First-principles data

Crystal & Space group & Theory & Remark & Magnetic moment [μB per formula unit] \\
\hline
BaLaCuTe3 & No. 63 & r²SCAN & - & 0.00 \\
ScRh16Pt7 & No. 8 & r²SCAN & - & 0.00 \\
Os2TiGe & No. 225 & HSE & - & 0.00 \\
AgCu2GeF8 & No. 2 & r2SCAN+U & - & 1.00 \\
NaHSe & No. 151 & r²SCAN & - & 0.00 \\
MgAgIn14 & P4/mmm & r²SCAN & - & 0.00 \\
CaThF5 & No. 19 & r²SCAN & - & 0.00 \\
Cu3MnS4 & I-42m & r²SCAN & - & 2.0 \\
NaSi3As & No. 160 & r²SCAN & - & 0.00 \\
CaLa2GeCl4 & No. 164 & r2SCAN+rVV10 & - & 0.00 \\
Y3GaC & No. 221 & DFT-LDA & - & 0.00 \\
GdPt6Tl & No. 225 & r²SCAN & - & 7.01 \\
Lu2SnO4 & P2/c & r2SCAN+rVV10 & - & 0.00 \\
Ag2ZrBr6 & No. 163 & r2SCAN+rVV10 & - & 0.00 \\
YNi6Ge4 & No. 166 & r²SCAN & the magnetic order is undecided & 1.25 \\
NaLaRu4As4 & No. 99 & r²SCAN & - & 0.00 \\
Zr3Ni2CuSn3 & No. 44 & r2SCAN+rVV10 & - & 0.00 \\
LiFeCl4 & No. 65 & WC & not the ground state & 4.77 \\
wurtzite-stannite Cu2ZnGeS4 & Pmn21 & r²SCAN & - & 0.00 \\
LiMgVO4 & No. 63 & PBE+U & - & 0.00 \\
NiIr2F9 & No. 150 & r²SCAN & - & 3.0 \\
Na2HoIn3 & No. 164 & r²SCAN & 4f moments left out & 0.00 \\
Al4Si2C5 & No. 166 & r2SCAN+rVV10 & - & 0.00 \\
MgCo2Cd & P4/mmm & mBEEF & not the ground state & 3.23 \\
NiPd3Be4 & No. 123 & r²SCAN & - & 0.00 \\
MnNb2S4 & No. 164 & r2SCAN+rVV10 & - & 0.00 \\
MnCoZn2 & P4/mmm & PBEsol+SOC & another spin order may be lower & 4.28 \\
GdAgSn2 & P4/mmm & r²SCAN & - & 0.00 \\
CuNbO3 & No. 12 & r²SCAN & - & 0.00 \\
LiMg2HgCd2 & No. 51 & GGA-PBEsol & - & 0.00 \\
Ag2MnF8 & No. 12 & r2SCAN+U & - & 0.00 \\
Sm2Ge2O7 & Fd-3m & HSE & 4f moments left out & 0.00 \\